Computed values

crystal & symmetry & theory & magnetic moment per atom [μB/atom] \\
\hline
Zr2ReCo3 & C2/m & r²SCAN & 0.25 \\